* tetragonal Pt₂CuGa intermetallic (space group I4/mmm): PBEsol cell volume V 110.0 Å³, number of formula units Z 2
* monoclinic niobium nickel phosphide (Nb₂Ni₃P₄) (space group P2₁/m): r2SCAN+rVV10 cell volume V 249.3 Å³, number of atoms in the cell 18
* tetragonal strontium lanthanum niobium oxide (SrLa₂Nb₂O₉) (space group I4/mmm): PBEsol cell volume V 384.4 Å³, number of atoms in the cell 28
* monoclinic ordered Sn₀.₂₅Ge₀.₂₅Si₀.₅O₂ (space group C2): SevenNet-l3i5+D3(BJ) (machine-learned potential) cell volume V (24 atoms) 386.5 Å³
* tetragonal lanthanum yttrium sulfide (LaYS₂) (space group P4/mmm): r2SCAN cell volume V 93.77 Å³, number of atoms in the cell 4, volume per atom 23.44 Å³
* trigonal indium gallium aluminum arsenide (InGa₂AlAs₄) (space group P3m1): PBEsol cell volume V 192.1 Å³, number of formula units Z 1
* In4AlP5 (space group Imm2): PBEsol cell volume V 485.8 Å³, number of formula units Z 2
* CsAgSiTe3 (space group Cmcm): HSEsol cell volume V (Z = 8) 1820 Å³
* tetragonal YGa₂ intermetallic (space group I4₁/amd): r2SCAN cell volume V 250.3 Å³, number of formula units Z 4
* tetragonal zirconium manganese nickel silicide (ZrMnNiSi₂) (space group I4̄m2): r2SCAN cell volume V (10 atoms) 142.6 Å³
* ilmenite-type ZnSiO3 (space group R-3): LDA cell volume V (hexagonal axes, 30 atoms) 263.4 Å³
* trigonal Mg₂STe (space group P3m1): PET-MAD-S 1.6 (machine-learned potential) cell volume V 222.3 Å³, number of formula units Z 2
* Zn2STe (space group P3m1): PET-OMat-S (machine-learned potential) cell volume V 99.24 Å³, number of formula units Z 1
* trigonal AsGa₅N₅Sb (space group P3m1): rev-vdW-DF2 cell volume V (Z = 1) 165.4 Å³
* monoclinic EuKPSe₄ (space group P2₁/m): PBE cell volume V 428.3 Å³, number of formula units Z 2, volume per atom 30.59 Å³
* orthorhombic Al₂BIn₃Sb₆ (space group Pmm2): PBEsol cell volume V (12 atoms) 355.5 Å³
* MoNi4 (space group I4/m): r2SCAN cell volume V (Z = 2) 113.2 Å³
* monoclinic Hg₈S₃SeTe₄ (space group C2): LDA cell volume V 941.7 Å³, number of formula units Z 2
* orthorhombic magnesium cadmium zinc oxide (MgCdZn₂O₄) (space group Pmm2): r2SCAN cell volume V 102.1 Å³, number of formula units Z 1
* tetragonal N₂SbTh₂ (space group I4/mmm): CHGNet 0.3.0 (machine-learned potential) cell volume V 226.5 Å³, number of atoms in the cell 10
* orthorhombic O₆Pb₂SbTa (space group Amm2): PBEsol cell volume V (20 atoms) 307.6 Å³
* rhombohedral CSiTaTi (space group R3m): PBE cell volume V (hexagonal axes) 163.7 Å³, number of formula units Z 3, volume per atom 13.64 Å³
* tetragonal V₃NbNi₂ intermetallic (space group P4/mmm): PBEsol cell volume V (Z = 1) 77.56 Å³, volume per atom 12.93 Å³
* orthorhombic BFe₂GaO₅ (space group Pbam): r2SCAN+U cell volume V (Z = 4) 355.0 Å³, volume per atom 9.860 Å³
* tetragonal uranium nickel antimonide (U₂NiSb₄) (space group P4̄m2): r2SCAN+rVV10 cell volume V (7 atoms) 172.8 Å³
* orthorhombic Eu₂Ir₃Pb₅ intermetallic (space group Cmc2₁): PBE+U cell volume V (40 atoms) 987.6 Å³
* SiS2 (space group P42/mnm): LDA cell volume V 102.1 Å³, number of formula units Z 2
* rocksalt indium antimonide (space group Fm3̄m): PBE cell volume V 230.9 Å³, number of atoms in the cell 8, volume per atom 28.86 Å³
* orthorhombic VMn₃Ir₄ intermetallic (space group Pmmm): r2SCAN cell volume V 109.4 Å³, number of atoms in the cell 8, volume per atom 13.67 Å³
* triclinic copper zinc gallium sulfide (CuZnGa₄S₈) (space group P1): r2SCAN cell volume V 289.2 Å³, number of formula units Z 1
* CuGaO2 (space group Cmcm): SevenNet-l3i5 (machine-learned potential) cell volume V 181.6 Å³, number of atoms in the cell 16, volume per atom 11.35 Å³
* Ti3SiC2 (space group P63/mmc): r2SCAN+D4 cell volume V (12 atoms) 143.0 Å³